First-principles data

Within r2SCAN, CaMnHf2N4 [No. 63] is found to have an energy above hull of 87 meV/atom, a cohesive energy of 6.15 eV/atom, a states at Fermi level of 0.05 per eV per atom, an unenhanced Sommerfeld coefficient of 0.88 mJ/(mol K²), a density of 8.38 g/cm³ and a formation energy with spin-orbit coupling of -1.494 eV/atom.
Ni2Ga was studied in r2SCAN, where its volume change on forming from the elements equals -14.6 %, its heat of formation equals -87.3 kJ/mol, its energy above competing phases equals 8.7 kJ/mol, its Young's modulus equals 171 GPa, its bulk modulus equals 191 GPa and its shear modulus equals 63 GPa.
Within r2SCAN, TiNbPdAl [No. 99] is found to have an energy above hull of 60 meV/atom, a cohesive energy of 5.18 eV/atom, a states at Fermi level of 0.40 per eV per atom, an unenhanced Sommerfeld coefficient of 3.76 mJ/(mol K²) and a density of 7.10 g/cm³.
Bi3GaSi6O18 [No. 143] was studied in a learned potential, harmonic, at constant volume, without any electrons' part, on a structure that the potential relaxed and DFT didn't, where its harmonic heat capacity at 298 K by a learned potential equals 462 J/(mol K).
Within r2SCAN, Ca3Pd [Pnma] is found to have a vibrational entropy (50 K) of 26.0 J/(mol K), a vibrational entropy (100 K) of 68.4 J/(mol K), a vibrational entropy (200 K) of 128.4 J/(mol K), a vibrational entropy (298 K) of 166.4 J/(mol K), a vibrational entropy (600 K) of 234.8 J/(mol K) and a vibrational entropy (1000 K) of 285.6 J/(mol K).
Cr2S3 [No. 11] was studied in r2SCAN, where its isochoric heat capacity (50 K) equals 14.0 J/(mol K), its isochoric heat capacity (100 K) equals 50.0 J/(mol K), its isochoric heat capacity (200 K) equals 94.0 J/(mol K), its isochoric heat capacity (298 K) equals 109.0 J/(mol K), its isochoric heat capacity (600 K) equals 120.5 J/(mol K) and its isochoric heat capacity (1000 K) equals 123.0 J/(mol K).
ScCu2Au [No. 59] was studied in r2SCAN, where its energy above hull equals 65 meV/atom, its cohesive energy equals 4.21 eV/atom, its states at Fermi level equals 0.43 per eV per atom, its unenhanced Sommerfeld coefficient equals 4.04 mJ/(mol K²), its density equals 10.08 g/cm³ and its formation energy with spin-orbit coupling equals -0.416 eV/atom.
Within r2SCAN, MgAg8Sn2 [No. 71] is found to have an energy above hull of 58 meV/atom, a cohesive energy of 2.82 eV/atom, a states at Fermi level of 0.31 per eV per atom, an unenhanced Sommerfeld coefficient of 8.1 mJ/(mol K²), a density of 8.79 g/cm³ and a formation energy with spin-orbit coupling of 0.012 eV/atom.
Y3CuAu2 [P-3m1] was studied in r2SCAN, where its energy above hull equals 34 meV/atom, its cohesive energy equals 4.54 eV/atom, its states at Fermi level equals 0.50 per eV per atom, its unenhanced Sommerfeld coefficient equals 7.02 mJ/(mol K²), its density equals 8.95 g/cm³ and its formation energy with spin-orbit coupling equals -0.707 eV/atom.
Within PBEsol, Mo3Cu [No. 65] is found to have a lowest optical phonon at the zone centre (negative if imaginary) of 71.08 cm⁻¹, a mean linear thermal expansion coefficient at 300 K of 7.390 10⁻⁶/K, a mean Grüneisen parameter at 300 K of 1.961, a heat capacity at constant pressure at 300 K of 96.44 J/(mol K) and an entropy at 298.15 K of 125.12 J/(mol K).
Within r²SCAN, harmonic, at constant volume, Cd2Ge2Sb3N [No. 5] is found to have a harmonic heat capacity at 298 K by r2SCAN of 184.0 J/(mol K).
V8Mn5Al3 [No. 160] (double counting: fixed, bands: r2scan, kelvin: 600) was studied in r²SCAN+DMFT at 600 K with a fixed double counting, where its magnetic ions' share of the states at the poorer edge of the gap by DMFT, taken as 0 if there is no gap or a wide band sets it equals 0.00 % and its electronic heat capacity coefficient by DMFT equals 80 mJ/(mol K²).
Y3Ni11Ge4 [P63/mmc] was studied in r2SCAN, where its energy above hull equals 123 meV/atom, its cohesive energy equals 4.80 eV/atom, its states at Fermi level equals 0.83 per eV per atom, its unenhanced Sommerfeld coefficient equals 35.1 mJ/(mol K²) and its density equals 7.94 g/cm³.
Within r2SCAN, ErScS3 [No. 62] is found to have an isochoric heat capacity (50 K) of 28.0 J/(mol K), an isochoric heat capacity (100 K) of 65.5 J/(mol K), an isochoric heat capacity (200 K) of 102.0 J/(mol K), an isochoric heat capacity (298 K) of 113.5 J/(mol K), an isochoric heat capacity (600 K) of 121.5 J/(mol K) and an isochoric heat capacity (1000 K) of 123.5 J/(mol K).
Zn6Ga [No. 148] was studied in r2SCAN, where its energy above hull equals 99 meV/atom, its cohesive energy equals 1.57 eV/atom, its states at Fermi level equals 0.23 per eV per atom, its unenhanced Sommerfeld coefficient equals 3.78 mJ/(mol K²) and its density equals 6.94 g/cm³.
Within r2SCAN, Pd5Ga3 [No. 55] is found to have an energy above hull of 13 meV/atom, a cohesive energy of 4.26 eV/atom, a states at Fermi level of 0.39 per eV per atom, an unenhanced Sommerfeld coefficient of 7.36 mJ/(mol K²) and a density of 10.57 g/cm³.
Sn [No. 63] was studied in r2SCAN, where its lowest optical phonon at the zone centre (negative if imaginary) equals 17.50 cm⁻¹, its mean linear thermal expansion coefficient at 300 K equals 4.599 10⁻⁶/K, its mean Grüneisen parameter at 300 K equals 0.487, its heat capacity at constant pressure at 300 K equals 24.19 J/(mol K) and its entropy at 298.15 K equals 44.15 J/(mol K). Measurements on Sn (I41/amd) find a Grüneisen parameter of 2.11 (293 K). Measurements on Sn (white, I41/amd) find a standard entropy of 52 J/(mol K) (298 K). Measurements on Sn (β (body-centered tetragonal), I41/amd) find a linear thermal expansion coefficient of 23.5 10⁻⁶/K (300 K). Measurements on Sn (β, I41/amd) find a heat capacity of 27.1 J/(mol K) (300 K).
La6SnGe2 [No. 71] was studied in r2SCAN, where its energy above hull equals 68 meV/atom, its cohesive energy equals 4.55 eV/atom, its states at Fermi level equals 0.73 per eV per atom, its unenhanced Sommerfeld coefficient equals 15.57 mJ/(mol K²), its density equals 6.39 g/cm³ and its formation energy with spin-orbit coupling equals -0.703 eV/atom.
NbNi4Zn3 [No. 166] was studied in r2SCAN, where its energy above hull equals 47 meV/atom, its cohesive energy equals 3.89 eV/atom, its states at Fermi level equals 0.61 per eV per atom, its unenhanced Sommerfeld coefficient equals 11.52 mJ/(mol K²) and its density equals 8.83 g/cm³.
ScCo2 [No. 227] was studied in a learned potential, harmonic, at constant volume, on a structure that the potential relaxed and DFT didn't, where its harmonic heat capacity at 298 K by a learned potential equals 69.3 J/(mol K).
Ca8In2Bi [No. 12] was studied in r2SCAN, where its energy above hull equals 59 meV/atom, its cohesive energy equals 2.64 eV/atom, its states at Fermi level equals 0.55 per eV per atom, its unenhanced Sommerfeld coefficient equals 14.2 mJ/(mol K²), its density equals 3.37 g/cm³ and its formation energy with spin-orbit coupling equals -0.472 eV/atom.
MoGeSi [No. 129] was studied in r2SCAN, where its energy above hull equals 0.0 meV/atom, its cohesive energy equals 5.04 eV/atom, its states at Fermi level equals 0.12 per eV per atom, its unenhanced Sommerfeld coefficient equals 0.81 mJ/(mol K²) and its density equals 7.26 g/cm³.
LaSc5 [No. 8] was studied in r2SCAN, where its energy above hull equals 65 meV/atom, its cohesive energy equals 3.95 eV/atom, its states at Fermi level equals 1.06 per eV per atom, its unenhanced Sommerfeld coefficient equals 14.94 mJ/(mol K²) and its density equals 3.74 g/cm³.
LiCu2Si [No. 225] (under 10 GPa pressure) was studied in PBEsol, where its lowest optical phonon at the zone centre (negative if imaginary) equals 170.3 cm⁻¹, its mean linear thermal expansion coefficient at 300 K equals 11.84 10⁻⁶/K, its mean Grüneisen parameter at 300 K equals 1.768, its heat capacity at constant pressure at 300 K equals 86.20 J/(mol K) and its entropy at 298.15 K equals 96.44 J/(mol K).
Within r²SCAN+rVV10, CdZnTe2 [No. 156] is found to have an isochoric heat capacity (50 K) of 48.0 J/(mol K), an isochoric heat capacity (100 K) of 78.4 J/(mol K), an isochoric heat capacity (200 K) of 93.6 J/(mol K), an isochoric heat capacity (298 K) of 96.8 J/(mol K), an isochoric heat capacity (600 K) of 99.2 J/(mol K) and an isochoric heat capacity (1000 K) of 99.6 J/(mol K).
CuBr2 [No. 12] was studied in r²SCAN+rVV10, where its isochoric heat capacity (50 K) equals 35.1 J/(mol K), its isochoric heat capacity (100 K) equals 56.4 J/(mol K), its isochoric heat capacity (200 K) equals 69.0 J/(mol K), its isochoric heat capacity (298 K) equals 72.0 J/(mol K), its isochoric heat capacity (600 K) equals 74.1 J/(mol K) and its isochoric heat capacity (1000 K) equals 74.7 J/(mol K). In experiments on it, the heat capacity is 75.7 J/(mol K) (298 K).
Within PBEsol+DMFT, Nb2PtAl3 [No. 65] is found to have an electronic heat capacity coefficient γ of 4.590 mJ/(mol K²).
CdPtSn2O6 [Cmmm] was studied in r2SCAN, where its energy above hull equals 34 meV/atom, its cohesive energy equals 4.50 eV/atom, its states at Fermi level equals 0.07 per eV per atom, its unenhanced Sommerfeld coefficient equals 1.6 mJ/(mol K²), its density equals 8.45 g/cm³ and its formation energy with spin-orbit coupling equals -1.457 eV/atom.
La2MnPd3Sb4 [No. 115] was studied in r2SCAN, where its energy above hull equals 48 meV/atom, its cohesive energy equals 4.24 eV/atom, its states at Fermi level equals 0.29 per eV per atom, its unenhanced Sommerfeld coefficient equals 6.9 mJ/(mol K²), its density equals 8.15 g/cm³ and its formation energy with spin-orbit coupling equals -0.875 eV/atom.
Within r2SCAN, Hf3Co2In3 [No. 189] is found to have an energy above hull of 10 meV/atom, a cohesive energy of 4.81 eV/atom, a states at Fermi level of 0.47 per eV per atom, an unenhanced Sommerfeld coefficient of 8.80 mJ/(mol K²), a density of 11.16 g/cm³ and a formation energy with spin-orbit coupling of -0.343 eV/atom.
Sr2IrIn6 [P-3m1] was studied in r2SCAN, where its energy above hull equals 98 meV/atom, its cohesive energy equals 3.22 eV/atom, its states at Fermi level equals 0.43 per eV per atom, its unenhanced Sommerfeld coefficient equals 9.09 mJ/(mol K²), its density equals 7.54 g/cm³ and its formation energy with spin-orbit coupling equals -0.432 eV/atom.
YCrC2 [No. 194] was studied in r2SCAN, where its energy above hull equals 46 meV/atom, its cohesive energy equals 5.98 eV/atom, its states at Fermi level equals 0.38 per eV per atom, its unenhanced Sommerfeld coefficient equals 3.60 mJ/(mol K²) and its density equals 5.71 g/cm³.